DFT results

Mg2NiGa3 in R-3m by SevenNet-l3i5 (machine-learned potential) => volume of the conventional unit cell (hexagonal axes, Z = 3) 293.5 Å³
Ba2AuIn5 in Cmcm by DFT (r2SCAN) => unit cell volume (Z = 4) 963.5 Å³